DFT results

[PET-OMAD-S (machine-learned potential)] tetragonal Zr2MoAu intermetallic (space group P4/mmm): lowest optical phonon at the zone centre (negative if imaginary) = 104.4 cm⁻¹
[r2SCAN with HSE06 band edges] rhombohedral RbZn2(BO3)Cl2 (space group R32), Rb monovacancy, in the growth that favours it most: formation energy with Fermi level in mid gap = 0.41 eV
[r²SCAN] orthorhombic palladium zirconium germanide Pd2ZrGe (space group Cmcm): reflectance (450 nm) = 49 %, reflectance (550 nm) = 54 %, reflectance (633 nm) = 52 %, reflectance (650 nm) = 53 %
[r2SCAN shifted to the HSE06 gap] rhombohedral sodium magnesium uranium nitride Na4MgU3N8 (space group R-3m): onset of direct absorption at 1 per μm = 3.01 eV, calculated onset above band gap = 0.33 eV, onset of direct absorption at 10 per μm = 3.39 eV, direct absorption at 589 nm = 0.00 per μm, efficiency of an ideal solar cell 0.5 μm thick by direct absorption = 3.9 %
[r²SCAN] monoclinic hafnium telluride Hf2Te (space group C2/m): magnetic moment = 0.0 μB per atom
[r²SCAN] tetragonal CaCm2S4 (space group I-42d): energy above hull = 18 meV/atom, cohesive energy = 5.37 eV/atom, density = 7.17 g/cm³, net moment = 0.00 μB per formula unit, formation energy with spin-orbit coupling = -2.285 eV/atom
[r2SCAN+rVV10] monoclinic K2TeI6 (10-2) (space group P2_1/c): surface ionization energy = 6.2 eV
[r²SCAN] trigonal indium aluminum germanide InAl2Ge2 (space group P-3m1): elastic constant (C11) = 103 GPa, elastic constant (C12) = 60.7 GPa, elastic constant (C13) = 28.0 GPa, elastic constant (C33) = 74.1 GPa, elastic constant (C44) = 19.2 GPa, elastic constant (C14) = -1.8 GPa